First-principles data

When Au3Si [I4/mcm] is calculated with DFT (PBEsol), the D(E) averaged from about 0.2 eV below to about 0.2 eV above E_F is 0.448 states/eV per atom.